{"formula": "monoclinic LiNa3C2O6", "sg": "Cm, no. 8", "xc": "MACE-MPA-0 (machine-learned potential)", "cell volume [Å³]": 297.9, "number of formula units Z": 2}
{"formula": "zinc-blende CdTe", "sg": "F-43m", "xc": "PBE", "cell volume [Å³]": 286.9, "number of atoms in the cell": 8, "volume per atom [Å³]": 35.86}